Simulation summary

Formula	Symmetry	Theory	Result
La4NiCu3	Pm	DFT-r2SCAN	average Bader charge of La 1.10 e; average Bader charge of Ni -1.22 e; average Bader charge of Cu -1.06 e
Co5Ga3Ge2	Cmcm	DFT-r2SCAN	minimum Co–Ga interatomic distance 2.39 Å; minimum Co–Ge interatomic distance 2.39 Å; NN Co–Co separation 2.45 Å